Calculated properties

r²SCAN+rVV10 gives rhombohedral Hf2CBi2 (R-3m) (remark: metallic, and in good metals electrons carry most of the heat) a bulk over shear modulus of 2.43, a longitudinal sound speed of 2.84 km/s, a transverse sound speed of 1.46 km/s, a mean sound speed of 1.64 km/s, a Debye temperature of 174 K and a minimum lattice thermal conductivity of 0.41 W/(m K).
DFT (r2SCAN) predicts that Ti2V3C4 (C2/m) has a centre of the filled V d states of -3.32 eV.
DFT (r2SCAN) predicts that trigonal Ba12SrCa3Ru8O36 (P-3m1) has a mean Bader charge (Ba) of 1.62 e, a mean Bader charge (Sr) of 1.60 e, a mean Bader charge (Ca) of 1.56 e, a mean Bader charge (Ru) of 2.05 e and a mean Bader charge (O) of -1.17 e.
DFT-PBEsol gives cubic K2GeH6 (Fm-3m) (cell parameters taken from K2SiH6) (remark: without LO-TO splitting) a highest zone-center phonon frequency of 1658 cm-1.
DFT (r2SCAN) predicts that monoclinic Mg2Ag3Ga (P2/m) has a unscreened plasma energy of free electrons of 7.01 eV, a least unscreened plasma energy over polarisations of 6.57 eV, a lowest plasmon of 9.34 eV, a plasmonic quality −ε1/ε2 at 633 nm of 0.66, a sunlight absorbed by an opaque piece of 24 % and a daylight through a 10 nm film of 19 %.
r²SCAN+rVV10 and r²SCAN predicts that WMo2Te4Se2 (P3m1) has a hole Frohlich coupling of 0.093, a hole polaron binding of 2.9 meV and a mean longitudinal polar phonon of 31 meV.
HSE06+SOC predicts that AlN/Al0.125Ga0.875N on AlN(0001) has an electron barrier from the first layer into the second of -1.284 eV, a theoretical first layer's gap of 5.636 eV and a theoretical second layer's gap of 3.584 eV.
r²SCAN+rVV10 gives rhombohedral GST124 (R3m) an elastic constant (C11) of 81.4 GPa, an elastic constant (C12) of 20.6 GPa, an elastic constant (C13) of 19.9 GPa, an elastic constant (C33) of 34.4 GPa, an elastic constant (C44) of 24.2 GPa and an elastic constant (C14) of 12.5 GPa.